Simulation summary

crystal; space group; functional; result
Ta2WMoN4; P3m1; PET-OMAD-S (machine-learned potential); volume of the unit cell (8 atoms) 82.24 Å³
Li2AuSb; F-43m; PET-MAD-S 1.6 (machine-learned potential); cell volume V (16 atoms) 280.5 Å³
MgInF5; C2/c; r2SCAN meta-GGA; "volume of the unit cell 366.0 Å³; number of atoms in the cell 28; volume per atom 13.07 Å³"
Li5Ca2Zr3N7; R3m; r2SCAN meta-GGA; unit cell volume (hexagonal axes, Z = 3) 591.6 Å³
Ba3Ti2PbO9; Cmmm; MACE-MPA-0 (machine-learned potential); unit cell volume (Z = 2) 424.9 Å³
Bi3Se4; R-3m; PBE+D3(BJ); "volume of the unit cell (hexagonal axes) 594.5 Å³; number of formula units Z 3"
InGa3P2As2; R3m; r2SCAN meta-GGA; "cell volume V (hexagonal axes) 548.0 Å³; number of atoms in the cell 24"
Y3AgO6; P2/m; DFT (PBEsol); unit cell volume (10 atoms) 131.1 Å³